DFT results

According to BEEF-vdW, neutral antisite Cu on the As sublattice (next to 3 Cu) in CuNiSr2As2 in P-6m2, No. 187 (relative to the pure elements, supercell of 24 atoms) (remark: doubtful) has an E_f of 2.40 eV.
According to r2SCAN meta-GGA, WScB3 in Cmcm, No. 63 has a closest B–B contact distance of 1.79 Å, a minimum W–B interatomic distance of 2.37 Å and a minimum Sc–B interatomic distance of 2.45 Å.
According to DFT-LDA, AlMo2 in P-3m1, No. 164 has a N(E) within ~0.4 eV of EF of 0.519 states/eV per atom.
According to GGA-PBEsol, Ag3Ti in P63/mmc, No. 194 (biaxially strained by +2% in the (0001) plane, cell otherwise fixed) has a lowest Γ-point phonon frequency excluding acoustic modes (imaginary reported as negative) of 59.33 cm^-1.
At the r2SCAN+rVV10 level, F-43m CuI(110) on F-43m InAs(110), lattice match 2 shows a work of separation of 0.29 J/m2, a shortest interatomic distance across the interface of 2.34 Å and a dipole at the interface of 0.23 eV.
According to MACE-MPA-0 (machine-learned potential), D022 vanadium trialuminide (biaxially strained by +1% in the (110) plane, cell otherwise fixed) has a lowest Γ-point phonon frequency excluding acoustic modes (imaginary reported as negative) of 186.0 cm^-1.
At the PBEsol+D3(BJ) level, CH4N2Te in P21/c, No. 14 shows a computed electronic band gap of 3.10 eV.
According to EV93, SnPbMgS3 in P3m1, No. 156 has an effective mass of electrons of 0.35 m0.
According to r2SCAN meta-GGA, BeZnSi2As4 in I-4 (at 600 K) has a κL of 17 W m-1 K-1, a κ_lat without phonon-isotope scattering of 18 W m-1 K-1, a lattice thermal conductivity at a grain size of 100 nm of 6.8 W m-1 K-1, a thermal diffusivity of the lattice of 8.8 mm²/s, a constant-volume volumetric heat capacity ρc_v of 1.97 MJ/(m³ K) and a heat-capacity-weighted relative anharmonic linewidth (% of phonon frequency) of 1.1.
At the r2SCAN meta-GGA level, RhNi8Se8 in Fm-3m, No. 225 shows a shear elastic modulus of 41.1 GPa, a Young's modulus E of 109 GPa, a Poisson ratio (ν) of 0.33, a ρ of 6.91 g cm⁻³, an incompressibility K of 106 GPa and a universal anisotropy factor AU of 0.02.
At the r2SCAN+rVV10 level, Al2Mg5Sb6 in Pbam, No. 55 shows a 44 component of the elastic stiffness tensor in Voigt notation of 1.4 GPa, a 55 component of the elastic stiffness tensor in Voigt notation of 11.3 GPa and a 66 component of the elastic stiffness tensor in Voigt notation of 24.6 GPa.
According to PBE0, Mg2Pb in Fm-3m has a ΔHf of -0.17 eV/atom. When it is measured, the formation enthalpy is -12.6 kcal/mol.
At the HSE06+SOC level, InAs/Al0.5625Ga0.4375As0.25Sb0.75 on InP(001) shows a conduction band lineup (second layer measured from the first layer) of 1.16 eV, a valence band lineup (first layer measured from the second layer) of -0.285 eV, a computed bandgap of the first layer of 0.319 eV and a computed bandgap of the second layer of 1.19 eV.
According to r2SCAN+SOC, Ag2HgGeSe2S2 in Fmm2 (remark: The undoped crystal's own electrons and holes change the coefficient by 10 μV/K or more up to 10¹⁸ per cm³ at 300 K, up to 10¹⁹ at 600 K and up to 10²⁰ at 900 K, and the second set's often at heavier doping and lower temperature too. Those values, of which some even have their sign reversed, hang on the gap, and on giving electrons and holes the same relaxation time. r2SCAN usually makes a gap too narrow. HSE06 gives these bands a gap of 0.82 eV) has an intrinsic σ/τ along the a axis at 300 K of 0.027 ×10¹⁸ per Ω m s, an intrinsic σ/τ along the a axis at 600 K of 0.61 ×10¹⁸ per Ω m s, an intrinsic σ/τ along the a axis at 900 K of 1.9 ×10¹⁸ per Ω m s, an intrinsic σ/τ along b at 300 K of 0.024 ×10¹⁸ per Ω m s, an intrinsic σ/τ along b at 600 K of 0.58 ×10¹⁸ per Ω m s and an intrinsic σ/τ along b at 900 K of 1.9 ×10¹⁸ per Ω m s.
At the r2SCAN meta-GGA level, TiTa3Ir4 in P4/mmm shows a Ti 3d PDOS at EF (states/eV/Ti atom) of 0.95, a Ta 5d PDOS at EF (states/eV/Ta atom) of 0.83 and an Ir 5d PDOS at EF (states/eV/Ir atom) of 0.33.
According to r2SCAN+rVV10 with HSE06 band edges, Pm substituting for Ge in BaGeSiS4 in P21/m, No. 11 (optimal growth conditions for forming the defect) has a formation energy (charge +1, Fermi level at VBM) of -0.22 eV, a formation energy (charge 0, Fermi level at VBM) of 2.44 eV and a formation energy (charge -1, Fermi level at VBM) of 5.55 eV.
According to r2SCAN+rVV10 with HSE06 band edges, a RhTe2 contact to ML WS2 (remark: this method failed a lab check: a barrier's change between two contacts, against spectra) has a barrier height ΦBn of 1.07 eV and a barrier height ΦBp of 0.997 eV.
At the r2SCAN meta-GGA level, Co5Ni2Ga in Amm2 shows a per-atom electron population of the occupied Ga(4p) states of 2.8 and an EF-referenced center of mass of the occupied Ga 4p partial DOS of -4.47 eV.
At the r2SCAN+rVV10 level, P-43m Cu3NbSe4(110) on P-4m2 InGaSb2(100) [zincblende (110)] shows a shortest interatomic distance across the interface of 2.47 Å.
According to r2SCAN with hybrid band edges, the amorphous Sc0.7Mg0.3O0.82N0.35–ML WS2 interface (remark: a learned potential made the glass; this method failed its lab check) has a conduction band lineup (insulator measured from the semiconductor) of 2.375 eV and a valence band lineup (semiconductor measured from the insulator) of -0.275 eV.
According to r2SCAN+rVV10, C15H23AlSi in P-1, No. 2 has a mean net atomic charge of Al from Bader analysis of 2.33 e, a mean net atomic charge of Si from Bader analysis of 2.93 e, a mean net atomic charge of C from Bader analysis of -0.37 e and a mean net atomic charge of H from Bader analysis of 0.01 e.
At the r2SCAN+rVV10 level, C3H5N5 in P21/c, No. 14 shows an effective mass of electrons of 9.80 m0.
At the r2SCAN meta-GGA level, La2CeNiPt2Sn3 in Amm2 shows a density of states at the Fermi level of 0.42 per eV per atom.
According to r2SCAN meta-GGA, Zr5CaC3 in P2/c, No. 13 has an average volume per atom of 18.7 Å³/atom.